Calculated properties

AcNb2Te [P4/mmm], no spin by r2SCAN+rVV10 → calculated energy band gap 0.00 eV
ordered MgS₀.₅Se₀.₂₅Te₀.₂₅ [I-42m] by r²SCAN → mass density 2.933 g/cm3, ⟨dNN⟩ 2.531 Å, lattice constant a 5.948 Å, cell length c 11.78 Å, average distance from the Mg site to its 4 nearest neighbors 2.571 Å